G0W0 with the Bethe-Salpeter equation (from r2SCAN) run on ScGaAl2O6 (space group R3) finished: calculated E_g^opt (G0W0+BSE) = 6.80 eV, energy of the lowest-lying direct excitonic state at the G₀W₀+BSE level = 6.80 eV, calculated binding energy of the exciton associated with the optical gap = 0.58 eV